Task: estimate the r2SCAN result for Cu1 P3 Si2 (space group #44) (biaxial ε∥ = -2%, (100) plane).
Answer: maximum first-shell bond length around copper 2.236 Å and (100) out-of-plane strain 1.377 %